Ga6AlSb3As4 (space group Imm2) was studied in r2SCAN meta-GGA, where its conventional cell volume (28 atoms) equals 708.9 Å³.